First-principles data

[MS1] Hg3NiTi8 (P4/mmm): density of states within about 0.4 eV of the Fermi level = 0.895 states/eV per atom
[r2SCAN] Bi2Lu6W (P-62m): net magnetic moment = 0.00 μB/atom
[r2SCAN+rVV10] O5V2 (C2/m), temp. 300 K: cubic forces at classical thermal displacements percent of harmonic = 15, four phonon percent of heat carrying phonons scattering = 11, tunnelling percent of conductivity = 5
[HSE06] CoPd3 (P4/mmm): lowest optical phonon at the zone centre (negative if imaginary) = 93.55 cm⁻¹
[r2SCAN] YRh4CuGa2 (P4/mmm): elastic constant (C11) = 274 GPa, elastic constant (C12) = 116 GPa, elastic constant (C13) = 140 GPa, elastic constant (C33) = 252 GPa, elastic constant (C44) = 70.5 GPa, elastic constant (C66) = 64.3 GPa
[HSE06+SOC] CaIn4Rh (Pmma), holes: highest power factor over relaxation time (300 K) = 0.023 ×10¹⁰ W/(m K² s), highest power factor over relaxation time (600 K) = 0.040 ×10¹⁰ W/(m K² s), highest power factor over relaxation time (900 K) = 0.11 ×10¹⁰ W/(m K² s)
[r2SCAN] LuPo2Tl (R-3m), (11-20) surface plane, 4.4 Å thick film: surface ionization energy = 5.37 eV
[MS1] V2Co4PtGeSi4 (I4mm) (remark: doubtful: it includes the strain energy of another functional's geometry): formation energy = -0.40 eV/atom
[r2SCAN] Nb3NiPd2Ti6 (Cmmm): formation energy = -0.27 eV/atom
[r2SCAN] Ca3Pd2Au2Ge4 (Immm): reflectance (450 nm) = 42 %, reflectance (550 nm) = 47 %, reflectance (633 nm) = 47 %, reflectance (650 nm) = 48 %
[r2SCAN shifted to the HSE06 gap] Fr2TlF5 (P4/mmm): refractive index at 589 nm (across c) = 1.54, refractive index at 589 nm (along c) = 1.53
[r2SCAN] In3La2Si (Pmm2): unscreened plasma energy of free electrons = 3.04 eV, least unscreened plasma energy over polarisations = 2.68 eV, lowest plasmon = 12.25 eV, plasmonic quality −ε1/ε2 at 633 nm = 0.14, sunlight absorbed by an opaque piece = 47 %, daylight through a 10 nm film = 31 %